First-principles data

Within r2SCAN+rVV10, C11H19NO4 (P1) is found to have an electrons per atom (filled shells, N 2p) of 3.5 and a band centre from the valence band top (filled shells, N 2p) of -4.38 eV.